Calculated properties

At the HSE06 level, trigonal ScInAlN3 (space group P3m1) (+1% biaxial strain in the (0001) plane) shows a calculated minimum direct band gap of 3.602 eV, a strain energy of 3.237 meV/atom and an average of the two in-plane principal stresses (tension taken as positive) of 5.094 GPa.
At the HSE06 level, rhombohedral Ba2SrWO6 (space group R-3) shows a calculated minimum direct band gap of 4.467 eV.
According to HSE12, orthorhombic Ba4SrPbN2Bi2 (space group Cmmm) has a calculated minimum direct band gap of 0.645 eV.
At the r²SCAN+rVV10 level, CuAg3Mo2Te8 (space group F222) (-1% biaxial strain in the (010) plane) (remark: doubtful: the gap is so narrow that the bands may be crossed or inverted) shows a calculated minimum direct band gap of 0.150 eV.